First-principles data

Within GGA-PBEsol, GaZnInO4 (R3m, rhombohedral) is found to have a cell volume (hexagonal axes) of 245.1 Å³ and a number of formula units Z of 3. Within PET-OMAD-S (machine-learned potential), SiGeO4 (C2221) is found to have a cell volume of 349.7 Å³ and a number of formula units Z of 4. KRhCl6 (R-3, rhombohedral) was studied in BEEF-vdW, where its cell volume (hexagonal axes, 24 atoms) equals 641.9 Å³. Mg6GeO8 (Fm-3m, cubic) was studied in LDA+U, where its cell volume (Z = 4) equals 573.1 Å³.